First-principles data

crystal & symmetry & case & method & result & lab value \\
\hline
Cs$_{2}$CdVBr$_{6}$ & Fm-3m, cubic & - & hybrid DFT (HSE06) & calculated smallest direct gap 2.51 eV & - \\
defect chalcopyrite HgIn2Te4 & I-4 & on the r2SCAN+rVV10 structure & QSGW with the vertex & calculated smallest direct gap 1.51 eV & band gap = 0.86 eV (defect chalcopyrite, 298 K, structure assignment uncertain) \\
AuSbO$_{4}$ & Cc, monoclinic & - & hybrid DFT (HSE06) & calculated smallest direct gap 1.96 eV; calculated E$_{gap}$ with SO coupling 1.72 eV; calculated E$_{g}$^dir (with SOC) 1.90 eV & - \\
Na$_{2}$NpCl$_{6}$ & P4$_{2}$/mnm, tetragonal & - & hybrid DFT (HSE06) & calculated smallest direct gap 3.62 eV & - \\
Cu₂HgSnTe₃Se & Cm, No. 8 & - & hybrid DFT (HSE06) & calculated smallest direct gap 0.35 eV; calculated E$_{gap}$ with SO coupling 0.14 eV; calculated E$_{g}$^dir (with SOC) 0.19 eV & - \\
chalcopyrite cadmium silicon diphosphide & - & on the r2SCAN structure & evGW0 & calculated smallest direct gap 2.24 eV & smallest direct gap = 2.71 eV (300 K, reflectance spectra) \\
C$_{9}$H$_{13}$AgBr$_{2}$N$_{4}$S & P-1, triclinic & - & hybrid DFT (HSE06) & calculated smallest direct gap 4.17 eV; calculated E$_{gap}$ with SO coupling 4.13 eV & - \\
RbTi$_{2}$Br$_{6}$ & C2/m, monoclinic & - & hybrid DFT (HSE06) & calculated smallest direct gap 0.82 eV & - \\
HgS$_{2}$O$_{6}$F$_{2}$ & P-3, trigonal & - & hybrid DFT (HSE06) & calculated smallest direct gap 5.46 eV; calculated E$_{gap}$ with SO coupling 4.78 eV; calculated E$_{g}$^dir (with SOC) 5.42 eV & - \\
Bi$_{2}$TiO$_{5}$ & Cmc2$_{1}$, orthorhombic & - & HSEsol & calculated smallest direct gap 3.87 eV; calculated E$_{gap}$ with SO coupling 3.61 eV; theoretical density 7.50 g cm⁻³; energy relative to competing phases 20 meV/atom & - \\
ZnScInS$_{4}$ & Imma, orthorhombic & - & hybrid DFT (HSE06) & calculated smallest direct gap 2.38 eV; calculated E$_{gap}$ with SO coupling 2.37 eV & - \\
Na2O2 & P-62m & - & hybrid DFT (HSE06) & calculated smallest direct gap 4.41 eV & - \\
Ba$_{4}$OF$_{6}$ & P4$_{2}$/nmc, tetragonal & - & hybrid DFT (HSE06) & calculated smallest direct gap 5.08 eV; theoretical density 4.75 g cm⁻³; energy relative to competing phases 12 meV/atom & - \\
K$_{2}$Mg$_{2}$AsP & P4mm, tetragonal & - & hybrid DFT (HSE06) & calculated smallest direct gap 2.31 eV; calculated E$_{gap}$ with SO coupling 2.21 eV & - \\
Sr$_{2}$NpPuN$_{4}$ & P2/m, monoclinic & - & hybrid DFT (HSE06) & calculated smallest direct gap 0.79 eV & - \\
CaMn$_{2}$(P$_{2}$O$_{7}$)$_{2}$ & P1, triclinic & - & hybrid DFT (HSE06) & calculated smallest direct gap 3.05 eV & - \\